Task: estimate the r²SCAN+rVV10 result for TiSbSe4 in C2/m, No. 12.
Answer: interlayer d-spacing of the bulk 6.09 Å and shortest distance between atoms in adjacent layers 3.58 Å

Task: estimate the r²SCAN+rVV10 result for GeOSe in C2, No. 5.
Answer: interlayer d-spacing of the bulk 5.36 Å and shortest distance between atoms in adjacent layers 3.39 Å

Q: What does r²SCAN+rVV10 give for Nb3TeICl6 in P3m1, No. 156?
A: The interlayer d-spacing of the bulk is 6.65 Å and the shortest distance between atoms in adjacent layers is 3.59 Å.

Task: estimate the r²SCAN+rVV10 result for TaSe5 in Cmcm, No. 63.
Answer: interlayer d-spacing of the bulk 6.74 Å and shortest distance between atoms in adjacent layers 3.82 Å

Task: estimate the r²SCAN+rVV10 result for YN3O9 in P2_1/c, No. 14.
Answer: interlayer d-spacing of the bulk 10.86 Å and shortest distance between atoms in adjacent layers 2.91 Å

Task: estimate the r²SCAN+rVV10 result for Ba6IrPd in C2/m.
Answer: interlayer d-spacing of the bulk 6.77 Å and shortest distance between atoms in adjacent layers 4.64 Å

Task: estimate the r²SCAN+rVV10 result for OsTlOBr4 in C2/m, No. 12.
Answer: interlayer d-spacing of the bulk 6.07 Å and shortest distance between atoms in adjacent layers 3.63 Å